Calculated properties

DFT (r2SCAN) predicts that CdScInO4 (space group Imma) has a volume of the conventional unit cell (Z = 4) of 377.5 Å³ and a volume per atom of 13.48 Å³.